Computed values

Formula	Symmetry	Theory	Energy of formation [eV per atom]
Ba₂MgCdAs₄	I4̄m2	DFT (r2SCAN)	-0.89